Simulation summary

MACE-MPA-0 (machine-learned potential) gives Hf3SnO8 (space group Pmm2) a cell volume (12 atoms) of 136.7 Å³.
GFN1-xTB (tight binding) predicts that cubic indium monophosphide (space group F-43m, #216) has a unit cell volume of 213.3 Å³, a number of atoms in the cell of 8 and a volume per atom of 26.66 Å³.
DFT-r2SCAN predicts that Br3Cs2I3Sn (space group R3m, #160) has a unit cell volume (hexagonal axes) of 1136 Å³, a number of atoms in the cell of 27 and a volume per atom of 42.07 Å³.
DFT-r2SCAN predicts that Cs2Tl4O7 (cesium thallium oxide) (space group P-31m, #162) has a unit cell volume (Z = 1) of 233.5 Å³ and a volume per atom of 17.96 Å³.
r²SCAN+rVV10 gives BiGe2Te6Tl (space group R3, #146) a unit-cell volume (hexagonal axes) of 984.0 Å³ and a number of formula units Z of 3.
vdW-DF2 gives BaCCsFO3 (space group P-6m2, #187) a unit cell volume (Z = 1) of 146.4 Å³.
DFT-PBE predicts that SrBi2Te4 (strontium bismuth telluride) (space group R-3m, #166) has a conventional cell volume (hexagonal axes) of 784.6 Å³ and a number of atoms in the cell of 21.
r²SCAN+D3(BJ) gives Pt4Se3S5 (space group P3m1) a unit-cell volume of 233.6 Å³, a number of formula units Z of 1 and a volume per atom of 19.46 Å³.
DFT-r2SCAN gives MgSc2Au2 intermetallic (space group P4/mbm, #127) a unit cell volume (Z = 2) of 203.9 Å³ and a volume per atom of 20.39 Å³.
DFT-r2SCAN predicts that HgSeTe2Zn2 (space group P3m1, #156) has a unit cell volume (Z = 1) of 172.8 Å³ and a volume per atom of 28.80 Å³.
DFT-r2SCAN predicts that FIRa (space group P4/nmm, #129) has a volume of the conventional unit cell of 188.3 Å³ and a number of atoms in the cell of 6.
r²SCAN+rVV10 gives Gd2I2KO4Y (space group P4/mmm, #123) a unit-cell volume of 214.1 Å³ and a number of atoms in the cell of 10.
revPBE gives copper (space group Fm-3m, #225) a conventional cell volume of 49.04 Å³, a number of atoms in the cell of 4 and a volume per atom of 12.26 Å³.
PET-OMat-S (machine-learned potential) gives AlGa5N2Sb4 (space group P3m1, #156) a volume of the conventional unit cell of 284.9 Å³ and a number of formula units Z of 1.
PET-OMAD-S (machine-learned potential) predicts that TaNb2Ag6In3 intermetallic (space group Cmmm, #65) (remark: doubtful: the cell isn't fully relaxed) has a cell volume (Z = 2) of 432.2 Å³.
DFT-r2SCAN gives Y2ZnSi3 (yttrium zinc silicide) (space group Imm2, #44) a unit-cell volume of 229.6 Å³, a number of formula units Z of 2 and a volume per atom of 19.13 Å³.
DFT-r2SCAN predicts that LiNbIrAl intermetallic (space group F-43m, #216) has a volume of the conventional unit cell (Z = 4) of 231.8 Å³.
DFT-r2SCAN gives CaAgSi2 (calcium silver silicide) (space group Cmcm, #63) a unit cell volume (16 atoms) of 314.1 Å³.
PBEsol+D3 predicts that BaRb2Se4Si (space group I-42m, #121) has a cell volume V (Z = 2) of 536.5 Å³.
DFT-r2SCAN gives K5AuI4 (potassium gold iodide) (space group I4/mmm, #139) a volume of the unit cell of 866.2 Å³ and a number of formula units Z of 2.
PET-OMat-S (machine-learned potential) predicts that FeCoPdNi intermetallic (space group Pmmm, #47) has a volume of the unit cell (Z = 1) of 49.20 Å³.
r²SCAN+U predicts that Ba3Pu4O12 (barium plutonium oxide) (space group C2/m, #12) has a conventional cell volume (Z = 2) of 652.8 Å³.
DFT-r2SCAN gives 2H-YCuO2 (space group P63/mmc) a unit-cell volume of 122.5 Å³ and a number of atoms in the cell of 8.
DFT-r2SCAN gives BaCa2F4HMnP (space group R-3m, #166) a volume of the unit cell (hexagonal axes) of 1014 Å³, a number of formula units Z of 6 and a volume per atom of 16.90 Å³.
PET-OMat-S (machine-learned potential) predicts that Sc4FeGa3 (space group P4/mmm) has a cell volume of 144.2 Å³, a number of formula units Z of 1 and a volume per atom of 18.02 Å³.
DFT-HSE06 predicts that Cl6MgRbSb (space group P312, #149) has a unit cell volume (9 atoms) of 288.9 Å³.
DFT-PBE predicts that GaInN2 (space group R-3m) has a unit-cell volume (hexagonal axes, 12 atoms) of 138.3 Å³.
SevenNet-0 (machine-learned potential) predicts that BaHfO6SrTi (space group I-4, #82) has a volume of the unit cell (20 atoms) of 271.2 Å³.
DFT-PBEsol gives S2SeTeZn4 (space group Pmm2, #25) a conventional cell volume of 176.3 Å³ and a number of atoms in the cell of 8.
optB86b-vdW gives L12 Cu3Pd (space group Pm-3m, #221) a unit cell volume of 50.20 Å³ and a number of formula units Z of 1.
DFT (LDA) gives ZrRuCoSi2 (space group I-4m2) a unit cell volume of 140.1 Å³ and a number of formula units Z of 2.
DFT-PBEsol predicts that PtAl4 intermetallic (space group I4/mmm, #139) has a unit cell volume of 154.8 Å³ and a number of atoms in the cell of 10.